First-principles data

Cr$_{2}$BiYO$_{6}$ (R3); r2SCAN+U shifted to the HSE06 gap; refractive index for 589 nm light polarised normal to the c axis: 2.43; real part of the refractive index for E ∥ c at 589 nm: 2.38